M'-type LuO$_4$Ta by HSE06 hybrid DFT => theoretical smallest direct gap 6.10 eV, theoretical band gap including spin-orbit coupling 5.72 eV
TlCdPuTe3 (space group Cmcm) by r2SCAN+rVV10 => energy above hull (E$_{hull}$) 14 meV/atom, cohesive energy per atom 3.34 eV/atom, theoretical density 7.80 g/cm^3, formation enthalpy with spin-orbit coupling -0.810 eV/atom